## Cu<sub>4</sub>Mn<sub>13</sub>Al<sub>11</sub>Te<sub>32</sub> in P-4, #81
a learned potential, at 300 K with vibrations, on a structure that the potential relaxed and DFT didn't results
mean atomic volume at T = 300 K from a machine-learned force field with lattice vibrations: 30.43 Å³/atom